According to r²SCAN+D4, monoclinic RhTeCl in C2/m has a volume of the unit cell (12 atoms) of 281.8 Å³. At the LAK level, tetragonal MoCuNi₂ in I4/mmm shows a volume of the unit cell (Z = 2) of 99.89 Å³ and a volume per atom of 12.49 Å³. At the DFT-PBEsol level, triclinic NaSr₆O₆F in P1 shows a volume of the unit cell of 232.1 Å³ and a number of formula units Z of 1. At the r²SCAN0 level, Al16Hf7SiO40 in Pmm2 shows a volume of the unit cell of 688.0 Å³, a number of atoms in the cell of 64 and a volume per atom of 10.75 Å³. At the DFT-r2SCAN level, hexagonal Zr₂FeB₃ in P6₃/mmc shows a volume of the unit cell of 155.8 Å³ and a number of atoms in the cell of 12. At the DFT-PBEsol level, BaCaMo2O8 in I-4 shows a volume of the unit cell of 350.9 Å³, a number of formula units Z of 2 and a volume per atom of 14.62 Å³. At the DFT-r2SCAN level, Cu3In2AlO6 in C2/m shows a volume of the unit cell (Z = 2) of 295.9 Å³. According to PET-MAD-S 1.6 (machine-learned potential), InGaAl3P5 in R3m has a volume of the unit cell (hexagonal axes) of 643.7 Å³ and a number of atoms in the cell of 30.